Computed values

crystal & space group & method & result \\
\hline
Ga2InB3N6 & P-62m, no. 189 & PET-OMat-S+D3(BJ) (machine-learned potential) & volume of the unit cell 163.9 Å³; number of atoms in the cell 12; volume per atom 13.66 Å³ \\
BeGeAs2 & Pna2_1, no. 33 & DFT-r2SCAN & unit cell volume (Z = 4) 316.3 Å³ \\
Mg2Zn3Cd3O8 & Pm, no. 6 & DFT-PBEsol & unit cell volume 214.1 Å³; number of atoms in the cell 16 \\
scandium disilicide (ScSi2) & P6/mmm, no. 191 & DFT (LDA) & unit-cell volume (3 atoms) 48.13 Å³ \\
alpha-tellurium(IV) oxide & P4_12_12, no. 92 & SevenNet-0 (machine-learned potential) & unit cell volume (Z = 4) 189.8 Å³ \\
Ba2Sr3CaO6 & C2, no. 5 & DFT-r2SCAN & unit cell volume (24 atoms) 432.7 Å³ \\
CdSiP2 & I-42d & DFT-r2SCAN & cell volume V (Z = 4) 339.8 Å³; volume per atom 21.24 Å³ \\
BaHSI & P63mc & DFT (LDA) & cell volume (Z = 2) 246.6 Å³ \\
Sm(CO3)(OH) & P212121 & r2SCAN+rVV10 & volume of the unit cell 288.4 Å³; number of atoms in the cell 28 \\
Ba2Ni2O5 & Fdd2, no. 43 & DFT-PBEsol & unit cell volume (72 atoms) 1049 Å³; volume per atom 14.57 Å³ \\
Ge18SnSi & Cm, no. 8 & GFN1-xTB (tight binding) & unit cell volume 983.7 Å³; number of atoms in the cell 40 \\
BaCaTi2O6 & P4/mmm & DFT-PBEsol & cell volume (10 atoms) 120.1 Å³; volume per atom 12.01 Å³ \\
VMo3N4 & P-3m1, no. 164 & r2SCAN+SOC & unit cell volume 77.29 Å³; number of formula units Z 1 \\
half-Heusler TiPtGe & F-43m & PET-OMat-S (machine-learned potential) & unit cell volume (12 atoms) 214.8 Å³ \\
Co3Pt2Cu & C2/m, no. 12 & MACE-MPA-0 (machine-learned potential) & cell volume V 155.9 Å³; number of formula units Z 2; volume per atom 12.99 Å³ \\
FePd2 & P-3m1, no. 164 & DFT-PBE & unit cell volume (Z = 1) 43.41 Å³; volume per atom 14.47 Å³ \\
PdGeS2Se & C2/m, no. 12 & rev-vdW-DF2 & unit-cell volume (Z = 4) 449.4 Å³ \\
CuSn2Bi3 & P3m1, no. 156 & r2SCAN+rVV10 & volume of the unit cell (24 atoms) 683.8 Å³ \\
zinc-blende aluminum monophosphide & - & DFT-PBEsol & volume of the conventional unit cell (8 atoms) 163.8 Å³; volume per atom 20.47 Å³ \\
Ti6Al3CN2 & Cm, no. 8 & DFT-PBEsol & volume of the conventional unit cell 314.8 Å³; number of formula units Z 2 \\
SrZn5 & P6/mmm, no. 191 & DFT-PBEsol & volume of the unit cell 106.5 Å³; number of formula units Z 1 \\
K2Zr(BO3)2 & R-3m, no. 166 & DFT-r2SCAN & unit-cell volume (hexagonal axes, 33 atoms) 424.1 Å³ \\
SrHI3O9 & P21/c & DFT-HSE06 & unit cell volume 863.5 Å³; number of atoms in the cell 56; volume per atom 15.42 Å³ \\
K2Cu3Se3 & Cmc2_1, no. 36 & r2SCAN+rVV10 & conventional cell volume 853.4 Å³; number of atoms in the cell 32 \\
TaIn2 & P6_222, no. 180 & PET-MAD-S 1.6 (machine-learned potential) & unit cell volume (Z = 3) 185.5 Å³ \\
Co7Cu2Ag & Amm2, no. 38 & DFT-r2SCAN & unit-cell volume 232.8 Å³; number of formula units Z 2; volume per atom 11.64 Å³ \\
Mg3La3Pt2Pd & P-62m, no. 189 & DFT-r2SCAN & volume of the conventional unit cell 213.2 Å³; number of formula units Z 1; volume per atom 23.69 Å³ \\
RbH2I2Br & Cm, no. 8 & r2SCAN+rVV10 & conventional cell volume (12 atoms) 389.8 Å³ \\
Li3Tl & Fm-3m & DFT-r2SCAN & cell volume 294.1 Å³; number of formula units Z 4 \\
In8AsPSb6 & Imm2, no. 44 & DFT-PBE & volume of the unit cell (32 atoms) 1097 Å³ \\
Li3TaSe4 & P-43m, no. 215 & PET-OMat-S (machine-learned potential) & volume of the conventional unit cell 250.8 Å³; number of atoms in the cell 8 \\
GaAl3O6 & Cm & DFT-HSE06 & unit cell volume (80 atoms) 767.2 Å³; volume per atom 9.590 Å³ \\